DFT results

Rb7O2I3 (Cmmm) by r²SCAN+rVV10 => formation energy -1.45 eV per atom
Zr3Ni4Si4 (Immm) by DFT-r2SCAN => formation energy -0.91 eV per atom
FeSn2 (I4/mcm) by DFT-r2SCAN => formation energy 0.12 eV per atom
Sr3Co2O6 (R-3c) by r²SCAN+rVV10 => formation energy -2.36 eV per atom
La2PuS3 (P-3m1) by DFT-r2SCAN => formation energy -2.34 eV per atom
BaRuGe (P4/nmm) by r²SCAN+rVV10 => formation energy -0.50 eV per atom
Cs7Li4TlTa4O16 (P1) by r²SCANh => formation energy -2.45 eV per atom
Li2ZnF4 (P4122) by DFT-r2SCAN => formation energy -2.92 eV per atom
PtAg4Au (P4/mmm) by DFT-r2SCAN => formation energy -0.03 eV per atom
Rb7EuFe6O2(PO4)8 (P-1) by r²SCAN+U => formation energy -2.41 eV per atom
Mg2HgZnSe4 (I-42m) by r²SCAN+rVV10 => formation energy -0.98 eV per atom
CsPbCu4Br7 (F-43m) by r²SCAN+rVV10 => formation energy -0.75 eV per atom
Ni5Be2Bi (P4/nmm) by DFT-r2SCAN => formation energy -0.18 eV per atom
In2Te3 (Imm2) by r²SCAN+rVV10 => formation energy -0.41 eV per atom [measured: In2Te3 (F-43m): formation enthalpy -47 kcal/mol (298 K)]
InC3O6H3 (R3m) by DFT-r2SCAN => formation energy -1.05 eV per atom
Tl3RuBr7 (P1) by r²SCAN+rVV10 => formation energy -0.68 eV per atom
Cd5Zn2Se3Te4 (Imm2) by DFT-PBEsol => formation energy -0.30 eV per atom
MgCd3SeTe3 (P3m1) by DFT-HSE06 => formation energy -0.74 eV per atom
Ag1−xAlx (x = 0.254) (Fm-3m), chemically disordered alloy by DFT-r2SCAN => formation energy -0.02 eV per atom
La4Zn3Ga (R-3m) by r²SCAN+SOC (remark: doubtful: it includes the strain energy of another functional's geometry) => formation energy -0.41 eV per atom
KLiMgS2 (C2/m) by DFT-r2SCAN => formation energy -1.55 eV per atom
K2Cu3(SeO3)4 (P-1) by DFT-r2SCAN => formation energy -1.05 eV per atom
SrPbCr2O8 (I-4m2) by LAK => formation energy -2.16 eV per atom
Ta3Co4Ge2Si2 (Immm) by N12 (remark: doubtful: it includes the strain energy of another functional's geometry) => formation energy -0.67 eV per atom